[DFT (PBEsol)] ScCoB2 (#38): unit-cell volume = 88.81 Å³, number of atoms in the cell = 8
[DFT (r2SCAN)] KBeSb (#187): unit-cell volume = 83.58 Å³, number of formula units Z = 1
[r²SCAN+U+rVV10] VMoF8 (#2): unit-cell volume (Z = 4) = 552.4 Å³, volume per atom = 13.81 Å³
[DFT (PBEsol)] InGa5P6 (#156): unit-cell volume = 250.9 Å³, number of atoms in the cell = 12